| Compound | Symmetry | Theory | Remark | Result |
|---|---|---|---|---|
| HfNiGe2Si2 | F222 | PET-OMat-S (machine-learned potential) | - | volume of the conventional unit cell 374.3 Å³; number of atoms in the cell 24 |
| titanium mononitride | - | LAK | - | volume of the conventional unit cell 78.34 Å³; number of atoms in the cell 8; volume per atom 9.793 Å³ |
| tetragonal intermetallic CrFe₂Ni₉ | P4/mmm, #123 | MEAM (force field) | - | volume of the conventional unit cell (12 atoms) 134.3 Å³; volume per atom 11.19 Å³ |
| triclinic Lu₂Hf₅O₁₃ (lutetium hafnium oxide) | P1, #1 | HSE06 | - | volume of the conventional unit cell (Z = 1) 234.6 Å³; volume per atom 11.73 Å³ |
| Ge3Si | R3m | LDA | - | volume of the conventional unit cell (hexagonal axes) 261.9 Å³; number of atoms in the cell 12 |
| tetragonal Hf₃ZrS₈ (hafnium zirconium sulfide) | P-4m2, #115 | MACE-MPA-0 (machine-learned potential) | - | volume of the conventional unit cell (12 atoms) 248.3 Å³; volume per atom 20.69 Å³ |
| orthorhombic Ca₄MgS₂Te₃ | Imm2, #44 | r²SCAN | - | volume of the conventional unit cell (Z = 2) 553.3 Å³; volume per atom 27.67 Å³ |
| orthorhombic Mg₃SSe₂ | Immm, #71 | r2SCAN+rVV10 | - | volume of the conventional unit cell (12 atoms) 232.2 Å³; volume per atom 19.35 Å³ |
| alpha-PbO2-type stannic oxide | Pbcn, #60 | MACE-MPA-0 (machine-learned potential) | - | volume of the conventional unit cell (Z = 4) 147.4 Å³ |
| KCdGaAs2 | Pnma | HSE06+D3 | - | volume of the conventional unit cell (Z = 4) 483.6 Å³ |
| rhombohedral intermetallic Sc₂Fe₂Co₁₅ | R-3m, #166 | r²SCAN | - | volume of the conventional unit cell (hexagonal axes, Z = 3) 694.8 Å³ |
| trigonal NbPt₃Se₂Te₆ | P3m1, #156 | rVV10 | - | volume of the conventional unit cell (12 atoms) 313.4 Å³ |
| monoclinic TaNbO₅ (tantalum niobium oxide) | Cm, #8 | GGA-PBEsol | - | volume of the conventional unit cell 193.7 Å³; number of atoms in the cell 14 |
| cubic La₃Cu₃Sb₄ (lanthanum copper antimonide) | I-43d, #220 | r²SCAN | - | volume of the conventional unit cell (Z = 4) 965.6 Å³ |
| orthorhombic S₂Sr₃Te | Immm, #71 | r2SCAN+rVV10 | - | volume of the conventional unit cell (Z = 2) 365.6 Å³ |
| spinel zinc chromite | - | r2SCAN+U | - | volume of the conventional unit cell (56 atoms) 577.9 Å³; volume per atom 10.32 Å³ |
| orthorhombic Cd₂HgSTe₃Zn | Pmm2, #25 | Stillinger-Weber (force field) | - | volume of the conventional unit cell 239.1 Å³; number of formula units Z 1; volume per atom 29.88 Å³ |
| trigonal MgCdHg₂Se₄ (magnesium cadmium mercury selenide) | P3m1, #156 | r²SCAN | - | volume of the conventional unit cell 458.2 Å³; number of formula units Z 2 |
| tetragonal YAu₂Si₂ (yttrium gold silicide) | I4/mmm, #139 | GGA-PBEsol | - | volume of the conventional unit cell (10 atoms) 180.0 Å³; volume per atom 18.00 Å³ |
| monoclinic HgSe₂TeZn₂ | Cm, #8 | HSE06 | - | volume of the conventional unit cell 324.1 Å³; number of formula units Z 2 |
| 3C-SiC | F-43m | AFQMC | - | volume of the conventional unit cell (Z = 4) 82.88 Å³; volume per atom 10.36 Å³ |
| Zn3Se2Te | P3m1 | r²SCAN | - | volume of the conventional unit cell 147.8 Å³; number of formula units Z 1 |
| Ca2ScTaO6 | R-3 | GGA-PBEsol | - | volume of the conventional unit cell (hexagonal axes, Z = 3) 367.2 Å³; volume per atom 12.24 Å³ |
| triclinic Na₂AgNiBr₆ (sodium silver nickel bromide) | P1, #1 | r2SCAN+U+rVV10 | - | volume of the conventional unit cell 259.9 Å³; number of formula units Z 1 |
| monoclinic Al₄GeRu₆Si | C2/m, #12 | GGA-PBEsol | - | volume of the conventional unit cell 312.2 Å³; number of formula units Z 2; volume per atom 13.01 Å³ |
| orthorhombic gadolinium monosilicide | Pnma, #62 | SevenNet-l3i5 (machine-learned potential) | - | volume of the conventional unit cell (8 atoms) 178.6 Å³ |
| Ag16CuZn7Sn8Te8S24 | Cm | r2SCAN+rVV10 | - | volume of the conventional unit cell (Z = 2) 3109 Å³; volume per atom 24.29 Å³ |
| tetragonal Al₄As₂InP₃ | I-4m2, #119 | LDA | - | volume of the conventional unit cell 438.4 Å³; number of formula units Z 2 |
| monoclinic intermetallic Co₃Ir₃Cu₂Al₆ | Pm, #6 | r²SCAN | doubtful | volume of the conventional unit cell (14 atoms) 187.2 Å³ |
| rhombohedral BFO | R3c, #161 | r²SCAN | - | volume of the conventional unit cell (hexagonal axes, Z = 6) 372.4 Å³ |
| tetragonal intermetallic La₃Ag₂Zn | P4/mmm, #123 | r²SCAN | - | volume of the conventional unit cell 163.7 Å³; number of atoms in the cell 6 |
| trigonal MgCeNi₂P₂ (magnesium cerium nickel phosphide) | P-3m1, #164 | GGA-PBEsol | - | volume of the conventional unit cell 90.71 Å³; number of formula units Z 1 |